DFT results

## SrLaAlO₄ [I4mm]
r²SCAN results
hole eff. mass (ab plane): 2.3 mₑ
m*h,∥c: 1.4 mₑ

## Ca2ScWO6 [C2/m]
r2SCAN+U results
effective hole mass parallel to b: 4.2 mₑ
m*h,∥c: 4.2 mₑ

## LiCuCl₄ [P2₁/c]
r2SCAN+rVV10 results
hole effective mass mh* at 29° to the [101] axis: 2.2 mₑ
effective hole mass parallel to b: 5.1 mₑ
hole effective mass mh* at 12° to the [10−1] axis: 8.1 mₑ

## C12H13N3O5 [P-1]
r2SCAN+rVV10 results
hole effective mass mh* at 13° to the [011] axis: 6.2 mₑ
hole effective mass mh* at 8° to the [01−1] axis: 33 mₑ

## Ba2HfS4 [I4/mmm]
r2SCAN+rVV10 results
hole eff. mass (ab plane): 1.7 mₑ
m*h,∥c: 0.56 mₑ

## InTa(PO₄)₂ [C2/m]
r²SCAN results
a-axis hole effective mass: 2.4 mₑ
effective hole mass parallel to b: 7.4 mₑ
out-of-plane hole effective mass (⊥ ab): 14 mₑ

## CaMoON₂ [P1]
r²SCAN results
hole effective mass at 8° from the a axis: 0.99 mₑ
hole effective mass mh* at 9° to the [1−1−1] axis: 1.7 mₑ
effective mass of holes at 30° to the ac-plane normal: 9.5 mₑ

## NpZr₃N₆ [R-3]
r²SCAN results
m*h,∥c: 17 mₑ

## NaRhF6 [C2/m]
r²SCAN results
hole effective mass mh* at 22° to the [101] axis: 7.7 mₑ
hole effective mass mh* at 13° to the [10−1] axis: 15 mₑ
effective hole mass parallel to b: 21 mₑ

## C13H9N3O6S4 [P-1]
r2SCAN+rVV10 results
effective mass of holes at 21° to the ac-plane normal: 4.1 mₑ
mh at 18° to the (001) plane normal: 5.7 mₑ
hole effective mass at 3° from the a axis: 16 mₑ

## NaLiGeSe3 [Cmcm]
r2SCAN+rVV10 results
a-axis hole effective mass: 0.29 mₑ
m*h,∥c: 1.7 mₑ
effective hole mass parallel to b: 3.0 mₑ

## CdCoSnO₄ [Imma]
r2SCAN+U results
a-axis hole effective mass: 1.6 mₑ
effective hole mass parallel to b: 1.8 mₑ

## RbAgRuCl6 [C2]
r2SCAN+rVV10 results
m*h,∥c: 2.5 mₑ
effective hole mass parallel to b: 2.6 mₑ
mh* (⊥ bc plane): 7.2 mₑ

## BaSrS₂ [P4/nmm]
r2SCAN+rVV10 results
hole eff. mass (ab plane): 0.84 mₑ
m*h,∥c: 1.2 mₑ

## SnS [Fddd]
r2SCAN+rVV10 results
m*h,∥c: 0.12 mₑ
effective hole mass parallel to b: 0.31 mₑ
a-axis hole effective mass: 0.64 mₑ
experimental value: SnS (orthorhombic, Pnma): hole mass = 0.95 m_e (density-of-states), hole mass = 0.2 m_e (single crystal, in the basal plane, infrared free-carrier reflection)

## C₅H₆N₂O₅ [P-1]
r2SCAN+rVV10 results
hole effective mass mh* at 18° to the [11−1] axis: 1.8 mₑ
hole effective mass mh* at 8° to the [101] axis: 2.5 mₑ
hole effective mass mh* at 10° to the [1−10] axis: 4.3 mₑ